Calculated properties

YPSe4 [P-1] by r2SCAN+rVV10 → cell volume (12 atoms) 323.6 Å³
Ta2VC3 [No. 174] by r2SCAN+rVV10 → conventional cell volume 66.86 Å³, number of atoms in the cell 6
BaAgSn [No. 198] by DFT (PBEsol) → volume of the unit cell (12 atoms) 382.3 Å³, volume per atom 31.86 Å³
Fe64AgSi63 [No. 221] by DFT (PBEsol) → unit cell volume (128 atoms) 1309 Å³